DFT (r2SCAN) gives Pd₈Bi₃Te in Cm a unit cell volume of 484.1 Å³ and a number of formula units Z of 2.
hybrid DFT (HSE06) gives matlockite-type BaClF in P4/nmm a unit cell volume of 141.5 Å³ and a number of atoms in the cell of 6.
DFT (r2SCAN) gives B₄NPAs₂ in Pm a unit cell volume (8 atoms) of 88.71 Å³.
r²SCAN+rVV10 predicts that Sn5AsTe4 in I4 has a unit cell volume (20 atoms) of 599.0 Å³.
DFT (PBEsol) predicts that Ga₂Al₅P₄As₃ in R3m has a unit cell volume (hexagonal axes) of 897.8 Å³ and a number of atoms in the cell of 42.
r²SCAN+SOC predicts that RuPb₂ in P4/mmm has a unit cell volume of 72.21 Å³ and a number of formula units Z of 1.
HSEsol gives rock-salt zirconium(III) nitride a unit cell volume of 93.36 Å³, a number of atoms in the cell of 8 and a volume per atom of 11.67 Å³.
DFT (r2SCAN) predicts that Sc₂CoPtGa₄ in Amm2 has a unit cell volume of 258.6 Å³ and a number of formula units Z of 2.